| formula | symmetry | theory | remark | total magnetic moment per formula unit [μB] |
|---|---|---|---|---|
| Co2FeGa | P4/mmm | r2SCAN | - | 5.14 |
| Ag$_2$MnGeTe$_4$ | I-42m | r2SCAN+rVV10 | - | 0.00 |
| Ca$_3$S$_2$Br$_2$ | I4/mmm | vdW-DF-cx | - | 0.00 |
| Cu$_4$Te$_5$Se | Pmmn | r2SCAN | - | 0.00 |
| Ba2ZrRuO6 | P4/mmm | LDA | another spin order may be lower | 0.54 |
| orthorhombic TiPd martensite | - | BLYP | - | 0.00 |
| CrPt$_4$CoP | P4/mmm | r2SCAN | another spin order may be lower | 5.26 |
| BaVCoP$_2$ | I-4m2 | MS-B86bl | another spin order may be lower | 1.96 |
| MnSn$_2$ | I4/mcm | optPBE-vdW | other calculations of this phase find no net moment | 1.94 |
| NaPtPb | Pnma | r2SCAN | - | 0.00 |
| ZrCoPd2 | Pbcm | r2SCAN | - | 0.00 |
| Mn2FeSbO6 | P21/c | r2SCAN+U | - | 0.00 |
| MgTiCoRh | F-43m | r2SCAN | - | 0.00 |
| InCrF$_4$ | P4/mmm | r2SCAN | - | 0.00 |
| VCo$_6$Ge | P4/mmm | BLYP | another spin order may be lower | 4.65 |
| V$_5$Mn$_4$Fe | R-3m | r2SCAN | - | 1.78 |